First-principles data

At the PBE level, Fe in Fm-3m (remark: doubtful) shows a cell volume V of 41.03 Å³ and a number of atoms in the cell of 4. According to HSE06+D3, trigonal La₂SeS₂ in P3̄m1 has a cell volume V of 133.2 Å³ and a number of atoms in the cell of 5.